First-principles data

At the DFT (r2SCAN) level, NaAc2PtO6 [P21/c] shows a volume of 14.0 Å³/atom.

At the DFT (r2SCAN) level, lithium cuprate [Immm] shows a bulk over shear modulus of 2.00, a longitudinal sound speed of 6.68 km/s, a transverse sound speed of 3.66 km/s, a mean sound speed of 4.08 km/s, a Debye temperature of 569 K and a minimum lattice thermal conductivity of 1.7 W/(m K).